Task: estimate the PET-MAD-S 1.6 (machine-learned potential) result for Ga2AlP2As (P3m1).
Answer: bulk modulus 74 GPa

Task: estimate the PBEsol result for RbKZnTe (F-43m).
Answer: Hill-averaged Poisson ratio 0.284 and longitudinal sound velocity vl (polycrystalline) 2.610 km/s

Task: estimate the r2SCAN+rVV10 result for a trigonal ZrS2(0001)/tetragonal SnO(001) stack.
Answer: ideal work of separation (W_sep) 0.25 J m-2, shortest distance across the interface 3.63 Å and interface dipole (ID) 1.18 eV

Q: What does r2SCAN+rVV10 give for monoclinic Am2 Cl8 Rb1 (C2/m)?
A: The Am 6d PDOS at EF (states/eV/Am atom) is 0.019, the Am 5f PDOS at EF (states/eV/Am atom) is 2.14 and the Cl 3p PDOS at EF (states/eV/Cl atom) is 0.30.